crystal; symmetry; method; result
RuAl5; P-3m1, trigonal; PET-OMat-S (machine-learned potential); unit cell volume (Z = 1) 94.63 Å³
MgGa; C2/m, monoclinic; vdW-DF-cx; "unit cell volume 157.5 Å³; number of formula units Z 4"
RhCu; P4/mmm, tetragonal; PBEsol; "unit cell volume 25.23 Å³; number of formula units Z 1"
Pd3In; Pm-3m; vdW-DF3-opt1; "unit cell volume 63.31 Å³; number of atoms in the cell 4; volume per atom 15.83 Å³"
Pb2CGe; P3m1, trigonal; HSEsol+SOC; "unit cell volume 283.8 Å³; number of atoms in the cell 12"
Co(OH)3; P21, monoclinic; r2SCAN+U+rVV10; unit cell volume (14 atoms) 95.34 Å³
CuGaSnS4; I-4, tetragonal; r²SCAN; unit cell volume (14 atoms) 308.0 Å³
SiGe; P21; Tersoff (force field); "unit cell volume 680.9 Å³; number of formula units Z 16"